Computed values

[DFT (PBE)] PbGeF6 (R-3m): total magnetic moment = 0.00 μB per formula unit
[r2SCAN meta-GGA] F5KV (Pmc21, no. 26): magnetic moment = 0.00 μB per formula unit
[r2SCAN meta-GGA] ScAlTiO5 (P4/nmm): magnetic moment = 0.00 μB per formula unit
[r2SCAN meta-GGA] V2CoIr5 (Pbam): net moment = 0.00 μB/formula unit
[LDA (VWN)] Al2Mn3Nb (P4/mmm, no. 123) (remark: doubtful: the result may owe much to the strain of another method's geometry; another spin order may be lower): net moment per formula unit = 4.70 μB
[DFT (PBE)] Cr2Sn3Sr (P21212, no. 18): net moment = 0.00 μB/formula unit
[DFT (PBE)] Ce2In8Pd (P4/mmm, no. 123): magnetic moment = 0.00 μB/formula unit
[r2SCAN meta-GGA] V2WB2P2 (P63/mmc): magnetic moment per formula unit = 0.00 μB
[DFT-LDA] FeTi2Ga2 (P4/mbm) (remark: another spin order may be lower): net moment per formula unit = 0.73 μB
[r2SCAN meta-GGA] Hf5Al3N (P63/mcm): net magnetic moment = 0.00 μB per formula unit
[r2SCAN meta-GGA] BeN2Zr (Cm, no. 8): magnetic moment per formula unit = 0.00 μB
[r2SCAN meta-GGA] CoIrTa (P63/mmc, no. 194): total magnetic moment per formula unit = 0.00 Bohr magnetons
[r2SCAN meta-GGA] Mo8Ga41 (R-3): magnetic moment = 0.00 μB/formula unit
[r2SCAN meta-GGA] Fe3Ni (Cmmm, no. 65): magnetic moment = 8.85 μB/formula unit
[r2SCAN meta-GGA] Fe6RhV (P4/mmm, no. 123): magnetic moment = 14.89 μB per formula unit
[r2SCAN+SOC] FeNbO4 (Pnc2) (remark: not the ground state): total spin moment per formula unit = 5.00 μB
[r2SCAN+rVV10] CsUSe3 (Pm-3m): total magnetic moment = 0.00 μB/formula unit
[r2SCAN meta-GGA] K2O17V8 (C2/m, no. 12) (remark: another spin order may be lower): total spin moment = 7.99 μB per formula unit
[r2SCAN+rVV10] Ga5KRh4 (P4/nmm, no. 129): magnetic moment = 0.00 μB per formula unit
[r2SCAN meta-GGA] O17Pb12 (P-1, no. 2): total magnetic moment per formula unit = 0.00 Bohr magnetons
[r2SCAN+rVV10] CsF6Sb (R-3, no. 148): magnetic moment per formula unit = 0.00 μB
[r2SCAN meta-GGA] Mg5Pb (R-3m): net magnetic moment = 0.00 μB per formula unit
[r2SCAN meta-GGA] BaFe2As2 (I4/mmm): total magnetic moment = 0.00 μB/formula unit
[r2SCAN meta-GGA] Cd4Mg11Te16Tl2 (Cm, no. 8): magnetic moment per formula unit = 0.00 μB
[revPBE] Ge3Mo5 (P63/mcm, no. 193): total magnetic moment per formula unit = 0.00 Bohr magnetons
[HSEsol] MgSnO3 (R3c): total spin moment = 0.00 μB per formula unit
[r2SCAN meta-GGA] LaO4SrV (Cmcm, no. 63) (remark: another spin order may be lower): total magnetic moment = 2.00 μB/formula unit
[HSEsol] Cu2HgSe2SnTe2 (C2, no. 5): magnetic moment per formula unit = 0.00 μB
[DFT (PBE)] PtYb (P63/mmc, no. 194): total spin moment = 0.00 μB/formula unit
[r2SCAN meta-GGA] CaMnHf2Se6 (P312): total magnetic moment per formula unit = 0.00 Bohr magnetons
[r2SCAN meta-GGA] Pt2FePd (Imm2) (remark: another spin order may be lower): total magnetic moment per formula unit = 4.25 Bohr magnetons
[r2SCAN meta-GGA] Cl3Cs3I2 (P4/mmm, no. 123): total magnetic moment = 0.00 μB/formula unit